Computed values

Formula & Space group & Method & Result & lab value \\
\hline
CaMg14MnO16 & Pmmm & r²SCAN & mean-field estimate of the ordering temperature 166 K; asymptotic Curie temperature -163 K; maximum magnon velocity 11 km s⁻¹ & - \\
C$_6$H$_8$CoO$_4$ & C2/c & r2SCAN+rVV10 & mean-field estimate of the ordering temperature 111 K; asymptotic Curie temperature 111 K; magnon energy bandwidth 38 meV & - \\
Ba$_2$MnSe$_3$ & Pnma & r²SCAN & mean-field estimate of the ordering temperature 132 K; asymptotic Curie temperature -163 K; magnon energy bandwidth 15 meV & Curie-Weiss temperature -150 K (from data above 300 K, magnetic susceptibility) \\
norrishite (KLiMn$_2$Si$_4$O$_{12}$) & - & r2SCAN+U & mean-field estimate of the ordering temperature 240 K; asymptotic Curie temperature -238 K; magnon energy bandwidth 13 meV; maximum magnon velocity 4.6 km s⁻¹ & - \\